First-principles data

PBEsol gives MgNaRbSe2 in #119 a cell volume V (Z = 2) of 283.4 Å³.
r2SCAN gives Nd5O12Ru2 in #12 a cell volume V of 552.5 Å³ and a number of formula units Z of 2.
HSE06 gives Ni2PSiY in #107 a cell volume V (10 atoms) of 142.2 Å³.
r2SCAN gives Au3CuO8Rb4 in #8 a cell volume V of 678.6 Å³ and a number of formula units Z of 2.
r2SCAN gives Ag2Cs2F13 in #5 a cell volume V (Z = 2) of 623.2 Å³.
rev-vdW-DF2 predicts that pyrite-type FeTe2 in #205 has a cell volume V (12 atoms) of 244.5 Å³.
PBEsol gives InNiY in #12 a cell volume V (Z = 4) of 241.0 Å³.
revPBE predicts that awaruite (FeNi3) has a cell volume V (Z = 1) of 45.50 Å³ and a volume per atom of 11.37 Å³.